{"compound": "CdTi3N2", "space_group": "P63/mmc", "method": "DFT-r2SCAN", "unit cell volume [Å³]": 152.3, "number of atoms in the cell": 12}
{"compound": "SrAcPd2", "space_group": "Amm2", "method": "DFT-r2SCAN", "unit cell volume [Å³]": 221.7, "number of formula units Z": 2}
{"compound": "3R-AgInO2", "method": "DFT-r2SCAN", "unit cell volume (hexagonal axes, Z = 3) [Å³]": 177.0}
{"compound": "ZrTe3", "space_group": "P21/m", "method": "DFT (LDA)", "unit cell volume [Å³]": 224.8, "number of atoms in the cell": 8}
{"compound": "Ca2Tm5S8", "space_group": "I4/mmm", "method": "DFT-r2SCAN", "unit cell volume [Å³]": 654.9, "number of atoms in the cell": 30}
{"compound": "ZnPt2Te2", "space_group": "R-3m", "method": "r2SCAN+D4", "unit cell volume (hexagonal axes, 15 atoms) [Å³]": 315.8}
{"compound": "Na2KInF6", "space_group": "Fm-3m", "method": "DFT-r2SCAN", "unit cell volume [Å³]": 728.9, "number of atoms in the cell": 40, "volume per atom [Å³]": 18.22}
{"compound": "ordered Cd0.5Zn0.5Te0.25Se0.75", "space_group": "C2", "method": "HSEsol", "unit cell volume [Å³]": 421.1, "number of atoms in the cell": 16}
{"compound": "Ga3AlPAs3", "space_group": "Amm2", "method": "DFT-r2SCAN", "unit cell volume [Å³]": 354.4, "number of formula units Z": 2, "volume per atom [Å³]": 22.15}
{"compound": "Gd(SeO3)Cl", "space_group": "Pnma", "method": "DFT-r2SCAN", "unit cell volume [Å³]": 460.3, "number of atoms in the cell": 24}
{"compound": "La2Pd3IrSi4", "space_group": "P4mm", "method": "PET-MAD-S 1.6 (machine-learned potential)", "unit cell volume (Z = 1) [Å³]": 181.7}
{"compound": "Sc2RuNi", "space_group": "Fm-3m", "method": "SOGGA11", "unit cell volume (16 atoms) [Å³]": 269.5, "volume per atom [Å³]": 16.85}
{"compound": "ordered BeSe0.8S0.2", "space_group": "I-4", "method": "r2SCAN+rVV10", "unit cell volume [Å³]": 329.6, "number of atoms in the cell": 20, "volume per atom [Å³]": 16.48}
{"compound": "BaVO(H2PO4)(PO4)·H2O", "space_group": "P21/c", "method": "r2SCAN+U", "unit cell volume (Z = 4) [Å³]": 776.9}
{"compound": "ZnRuPd6", "space_group": "P4/mmm", "method": "MACE-MPA-0 (machine-learned potential)", "unit cell volume [Å³]": 120.3, "number of atoms in the cell": 8, "volume per atom [Å³]": 15.04}
{"compound": "SnTa2O6", "space_group": "Pnma", "method": "DFT-r2SCAN", "unit cell volume [Å³]": 495.4, "number of formula units Z": 4, "volume per atom [Å³]": 13.76}